[DFT-r2SCAN] YFeNiP2 (I-4m2): magnetisation μ0M = 0.30 T, spin polarisation at the Fermi level = -6 %
[DFT-r2SCAN] Sc2MgCo2 (No. 83): local magnetic moment on Sc = -0.31 μB, local magnetic moment on Co = 1.35 μB
[DFT-r2SCAN] Sr2AcPaN4 (No. 10): energy above the hull (EAH) = 55 meV atom⁻¹, cohesive energy of the solid = 5.47 eV atom⁻¹, mass density = 7.76 g/cm³, E_form (SOC) = -1.402 eV atom⁻¹
[r²SCAN+rVV10] C8H6S2 (No. 14): hole mass 2° off the c-axis = 2.5 m₀, hole effective mass along [010] = 3.9 m₀, hole effective mass mh* at 2° from the (100) normal = 16 m₀
[r²SCAN+rVV10] CuIn3Te5 (No. 5): ΔEf = -0.38 eV atom⁻¹
[r²SCAN+rVV10] Ca2YSe3 (No. 164): worst-axis ρ0λ = 125 ×10⁻¹⁶ Ω m²
[GW (G₀W₀@r²SCAN)] Na2YBiTe4 (No. 10), -2% equibiaxial strain in (100): calculated lowest direct band-gap energy E_dir = 2.353 eV
[r²SCAN with HSE06 band edges] HgCdO2 (R-3m), In on Cd's site, in equilibrium with the phases into which the crystal would decompose: defect formation energy at the valence band maximum (q = +1) = -1.50 eV, defect formation energy at the valence band maximum (q = 0) = 0.36 eV